Calculated properties

compound & space group & system & method & remark & result \\
\hline
orthorhombic perovskite LaTmO$_{3}$ & - & Cl dopant on an O site, growth environment most conducive to this defect, lattice site 4c (0.45, 0.25, 0.62) & r2SCAN with HSE06 band edges & further charges may be stable & formation energy with Fermi level in mid gap 1.03 eV \\
GeAsSe & Pnna & uniaxially strained by +1.5% along [010] & r2SCAN+D3(BJ) & without LO-TO splitting & top optical phonon 322 cm-1 \\
TiFe$_{6}$Ga & P4/mmm & - & DFT-r2SCAN & - & plasma frequency 3.58 eV; rms Fermi velocity 3.80 ×10⁵ m/s; resistivity times mean free path 16.3 ×10⁻¹⁶ Ω m²; lowest plasma frequency 3.06 eV; highest plasma frequency 3.81 eV; resistivity times mean free path along best axis 14.0 ×10⁻¹⁶ Ω m² \\
Ta$_{3}$O$_{7}$F & Cmmm & - & DFT-r2SCAN & - & shear modulus 128 GPa; Young's modulus 330 GPa; Poisson ratio 0.29; density 8.44 g/cm³; hydrostatic bulk modulus 254 GPa; universal anisotropy index 1.8 \\